Simulation summary

## monoclinic In3Al3AsSb5 (space group Pm, #6)
PET-OMAD-S (machine-learned potential) results
volume of the unit cell (12 atoms): 366.4 Å³
volume per atom: 30.54 Å³